Computed values

## cobalt nickel antimonide (CoNi9Sb2) (space group P4/mmm)
r2SCAN with spin–orbit coupling results
spin magnetisation: 0.34 T